Computed values

Task: estimate the HSE06 with spin-orbit coupling result for cubic BaPbO3 [Pm-3m].
Answer: Eg (HSE06+SOC) 0.00 eV and signed inversion gap at the HSE06 level (positive if normal, negative if inverted) 0.04 eV

Task: estimate the HSE06 with spin-orbit coupling result for BiInSeS₂ [Pnma].
Answer: Eg (HSE06+SOC) 1.43 eV, signed inversion gap at the HSE06 level (positive if normal, negative if inverted) 1.64 eV and HSE06 topologically non-trivial gap 0.00 eV

Q: What does HSE06 with spin-orbit coupling give for SrSn₃Se₄ [Pm]?
A: The Eg (HSE06+SOC) is 0.13 eV.

Q: What does HSE06 with spin-orbit coupling give for Bi₂Te [P-3m1]?
A: The Eg (HSE06+SOC) is 0.00 eV and the HSE06 topologically non-trivial gap is 0.00 eV.